Q: What does r²SCAN give for GaCuSiO4 [Imma]?
A: The volume per atom is 9.7 Å³ per atom.

Q: What does r2SCAN + SOC give for hole carriers in barium gallate (BaGa2O4) [Cmc21] (remark: The holes are so heavy that they may hop rather than move in bands, which the calculation assumes)?
A: The 900 K Seebeck coefficient when doped to 1e+18 carriers per cubic centimeter is 882 μV K⁻¹, the 900 K Seebeck coefficient when doped to 1e+19 carriers per cubic centimeter is 683 μV K⁻¹, the 900 K Seebeck coefficient when doped to 1e+20 carriers per cubic centimeter is 485 μV K⁻¹ and the 900 K Seebeck coefficient when doped to 1e+21 carriers per cubic centimeter is 287 μV K⁻¹.

Q: What does r2SCAN+U give for Pd3FeO6 [Cmmm]?
A: The electron density-of-states effective mass is 0.90 m_0, the effective density of states in the conduction band at 300 K is 2.1e+19 cm^-3, the energy separation to the next conduction band of the same spin is 0.14 eV, the valence-band hole effective mass is 2.7 m_0, the density of states effective mass of holes is 4.3 m_0 and the hole effective density of states (Nv) at 300 K is 2.2e+20 cm^-3.

Q: What does rev-vdW-DF2 give for A15 IrCr3?
A: The ΔHf is -0.07 eV atom⁻¹.